First-principles data

| crystal | symmetry | theory | result |
|---|---|---|---|
| ScPt2Sn | Fm-3m | DFT-r2SCAN | bandwidth of hyperbolic dispersion 0.00 eV; C* 24; L* 73; redness (a*) 16; CIE 1976 colour parameter b* 18; lowest principal plasma energy 5.91 eV |
| K2IrC2 | P-3m1 | r2SCAN+rVV10 | bandwidth of hyperbolic dispersion 2.86 eV; L* 71 |
| BaMgIn3 | I-4m2 | DFT-r2SCAN | bandwidth of hyperbolic dispersion 0.00 eV; C* 2; L* 80; redness (a*) 1; CIE 1976 colour parameter b* -2; lowest principal plasma energy 2.86 eV |
| Y2MgZn2 | I4/mmm | DFT-r2SCAN | bandwidth of hyperbolic dispersion 0.00 eV; L* 84; lowest principal plasma energy 3.11 eV |
| MgPtSi | Pnma | DFT-r2SCAN | bandwidth of hyperbolic dispersion 0.00 eV; C* 18; L* 86; redness (a*) -2; CIE 1976 colour parameter b* 18; lowest principal plasma energy 4.55 eV |
| CaIr2Ge2 | I4/mmm | r2SCAN+rVV10 | bandwidth of hyperbolic dispersion 0.00 eV; C* 9; L* 72; redness (a*) -3; CIE 1976 colour parameter b* 8; lowest principal plasma energy 3.89 eV |
| ZnAl | P6_3/mmc | DFT-r2SCAN | bandwidth of hyperbolic dispersion 0.00 eV; C* 1; L* 96; redness (a*) -1; CIE 1976 colour parameter b* 1; lowest principal plasma energy 9.02 eV |
| Nb6NiPd | Pm-3 | r2SCAN+rVV10 | bandwidth of hyperbolic dispersion 0.00 eV; C* 1; L* 86; redness (a*) 1; CIE 1976 colour parameter b* -1; lowest principal plasma energy 3.11 eV |
| YGaI | P-3m1 | r2SCAN+rVV10 | bandwidth of hyperbolic dispersion 0.00 eV; C* 11; L* 71; redness (a*) 2; CIE 1976 colour parameter b* 10; solar absorptance α_s (flat surface) 62 % |
| MgPdSn | P4/nmm | DFT-r2SCAN | bandwidth of hyperbolic dispersion 0.00 eV; C* 29; L* 79; redness (a*) 3; CIE 1976 colour parameter b* 29; lowest principal plasma energy 5.87 eV |
| Li2MgIr | P-43m | DFT-r2SCAN | bandwidth of hyperbolic dispersion 0.00 eV; C* 4; L* 84; redness (a*) 2; CIE 1976 colour parameter b* 4; lowest principal plasma energy 5.25 eV |
| RhSn4 | P3_121 | DFT-r2SCAN | bandwidth of hyperbolic dispersion 0.00 eV; C* 2; L* 84; redness (a*) 1; CIE 1976 colour parameter b* 1; lowest principal plasma energy 1.89 eV |
| Zr7ZnP8 | Fm-3m | DFT-r2SCAN | bandwidth of hyperbolic dispersion 0.00 eV; C* 8; L* 73; redness (a*) 3; CIE 1976 colour parameter b* 7; lowest principal plasma energy 4.66 eV |
| LiGe | P4/mmm | DFT-r2SCAN | bandwidth of hyperbolic dispersion 1.34 eV; C* 16; L* 93; redness (a*) -3; CIE 1976 colour parameter b* 16; lowest principal plasma energy 7.03 eV |
| YBi2Te | Cmcm | DFT-r2SCAN | bandwidth of hyperbolic dispersion 0.31 eV; C* 4; L* 82; redness (a*) -1; CIE 1976 colour parameter b* 4; lowest principal plasma energy 1.19 eV |
| anticotunnite Mg2Si | - | DFT-r2SCAN | bandwidth of hyperbolic dispersion 0.00 eV; C* 5; L* 80; redness (a*) 1; CIE 1976 colour parameter b* -5; lowest principal plasma energy 1.89 eV |
| Ca2Pt | Pnma | DFT-r2SCAN | bandwidth of hyperbolic dispersion 0.00 eV; C* 27; L* 82; redness (a*) -6; CIE 1976 colour parameter b* 27; lowest principal plasma energy 2.77 eV |
| YNiP | P6_3/mmc | DFT-r2SCAN | bandwidth of hyperbolic dispersion 0.00 eV; C* 10; L* 68; redness (a*) 7; CIE 1976 colour parameter b* 7; lowest principal plasma energy 2.90 eV |
| LiMgGa | P63/mmc | DFT-r2SCAN | bandwidth of hyperbolic dispersion 0.00 eV; C* 5; L* 89; redness (a*) 1; CIE 1976 colour parameter b* 5; lowest principal plasma energy 6.37 eV |
| YCuSb2 | P4/nmm | r2SCAN+rVV10 | bandwidth of hyperbolic dispersion 0.00 eV; C* 2; L* 75; redness (a*) 2; CIE 1976 colour parameter b* 0.00; lowest principal plasma energy 2.27 eV |
| PtAlSi | Pnma | DFT-r2SCAN | bandwidth of hyperbolic dispersion 0.00 eV; C* 30; L* 69; redness (a*) 24; CIE 1976 colour parameter b* 19; lowest principal plasma energy 5.57 eV |
| CuAuGa8 | Cmmm | DFT-r2SCAN | bandwidth of hyperbolic dispersion 0.00 eV; C* 0.00; L* 91; redness (a*) 0.00; CIE 1976 colour parameter b* 0.00; lowest principal plasma energy 5.63 eV |
| CaCd2 | P63/mmc | DFT-r2SCAN | bandwidth of hyperbolic dispersion 0.00 eV; C* 6; L* 88; redness (a*) -5; CIE 1976 colour parameter b* 4; lowest principal plasma energy 4.20 eV |
| NaNiSe | P4/nmm | DFT-r2SCAN | bandwidth of hyperbolic dispersion 0.00 eV; C* 10; L* 59; redness (a*) -2; CIE 1976 colour parameter b* 9; solar absorptance α_s (flat surface) 70 % |